First-principles data

- CdZnTe2 in Cm, No. 8, (30-1) facet, terminated by ZnTe (out of CdZnTe2), with CdZnTe2 beneath, from the bulk band edges: r²SCAN+rVV10 surface electron affinity (EA) 4.06 eV
- SrInP in P4/nmm, No. 129, (100) facet, 4.3 Å slab: DFT (r2SCAN) surface electron affinity (EA) 3.25 eV